DFT results

Within PET-OMat-S (machine-learned potential), IGZO (R3m) is found to have a κ_l,avg (300 K) of 15.79 W/m·K, a 300 K lattice thermal conductivity (LTC) transverse to the c axis of 18.79 W/m·K, a lattice thermal conductivity in the c direction at 300 K of 9.811 W/m·K and an average lattice thermal conductivity of the isotopically pure crystal at 300 K of 16.14 W/m·K.
Within r²SCAN with HSE06 band edges, a F-on-O substitution (F_O) in PZT 50/50 (R3m) (Wyck. 9b, frac. coords. 0.17 0.83 0.29) (remark: further charges may be stable) is found to have an unpaired electron count at charge +1 of 0.00 and an unpaired electron count at charge 0 of 1.